compound  space group  case  method  remark  result
Mg11Ba2Tl2Sb2F34  P-1  -  r2SCAN  -  BTE-calculated LTC along the a axis at 300 K using r2SCAN 1.25 W m⁻¹ K⁻¹; b-axis lattice thermal conductivity at 300 K from the Boltzmann transport equation with r2SCAN 1.31 W m⁻¹ K⁻¹; lattice thermal conductivity along the c axis at 300 K (BTE, r2SCAN) 1.17 W m⁻¹ K⁻¹; phonon mean free path at which the normalized cumulative κL reaches 0.5 (BTE with r2SCAN, T = 300 K) 10.5 nm; κL (avg., isotopically pure, 300 K, r2SCAN-BTE) 1.23 W m⁻¹ K⁻¹; r2SCAN BTE 4ph share of heat-carrying phonon scattering at T = 300 K 13.0 %
Pt2CdAl  P4/mmm  -  PBEsol  -  ρ(300 K) 5.1 micro-ohm cm
film of Y4C5(010) on hexagonal BN(0001), coincidence cell 2  -  -  r2SCAN+rVV10  -  smallest cross-interface atomic separation 1.67 Å; interface dipole (ID) 0.529 eV
B2SO6  P21/c  -  r2SCAN+rVV10  -  K0 24 GPa
PuLiNaO3  P21/m  -  r2SCAN  -  hole eff. mass (b direction) 0.82 m_0; m*h (6° off [101]) 44 m_0
CdHg2TeSe2  Cmc21  -  r2SCAN with spin–orbit coupling  The undoped crystal's own electrons and holes change the coefficient by 10 μV/K or more up to 10¹⁹ per cm³ at 300 K, up to 10²⁰ at 600 K and up to 10²⁰ at 900 K, and the second set's often at heavier doping and lower temperature too. Those values, of which some even have their sign reversed, hang on the gap, and on giving electrons and holes the same relaxation time. r2SCAN usually makes a gap too narrow. HSE06 gives these bands a gap of 0.29 eV  Seebeck coefficient along a at zero doping and T = 300 K -82 uV/K; Seebeck coefficient along a at zero doping and T = 600 K -80 uV/K; Seebeck coefficient along a at zero doping and T = 900 K -76 uV/K; Seebeck tensor component Sbb at 300 K without doping -80 uV/K; Seebeck tensor component Sbb at 600 K without doping -77 uV/K; Seebeck tensor component Sbb at 900 K without doping -75 uV/K
LiAg2  Fd-3m  -  LDA  -  N(E) within ~0.2 eV of EF 0.307 states/eV per atom; Hill-averaged shear modulus GH 33.30 GPa; E_VRH 87.28 GPa; stiffness matrix element C11 105.3 GPa; stiffness matrix element C12 62.47 GPa; stiffness matrix element C44 44.78 GPa
PaGa2KBr8  P2/m  -  r2SCAN+rVV10  -  electron DOS effective mass 28 m_0; conduction-band effective DOS at 300 K 3.7e+21 cm^-3; energy difference between the first and second conduction bands 0.20 eV; valence-band hole effective mass 2.5 m_0; in-plane hole effective mass 2.6 m_0; hole DOS effective mass 2.2 m_0
ZnAlAsSe  R3m  electrons  HSE06 with spin–orbit coupling  -  thermopower at 600 K for a doping level of 1e+18 cm⁻³ -343 uV/K; thermopower at 600 K for a doping level of 1e+19 cm⁻³ -167 uV/K; thermopower at 600 K for a doping level of 1e+20 cm⁻³ -106 uV/K
film of LaMg3(111) on ThSiO4(110)  -  -  r2SCAN+rVV10  -  smallest cross-interface atomic separation 2.35 Å; interface dipole (ID) -0.565 eV
film of Al(100) on KPrS2(10-14), coincidence cell 2  -  -  r2SCAN+rVV10  -  smallest cross-interface atomic separation 2.42 Å; interface dipole (ID) 1.21 eV
BiK2RbCs3As  P3m1  superlattice with a 1 + 1 repeat  HSE12s  -  calculated energy band gap 0.40 eV
Ag3Cd  P63/mmc  in the PdAg3 lattice  vdW-DF2  -  N(E) within ~0.2 eV of EF 0.270 states/eV per atom
SnAuLa2  Amm2  -  r2SCAN  -  main component Vzz of the EFG tensor at Sn -8.99 ×10²¹ V/m²; η of the EFG at Sn 0.71
In3AgP2Se2  P-4m2  H_i  HSE06  -  (+/0) CTL above the VBM 0.93 eV; (+/0) CTL below the CBM 0.01 eV
ZnHg3S4  Amm2  -  PET-OMAD-S (machine-learned potential)  -  K0 62 GPa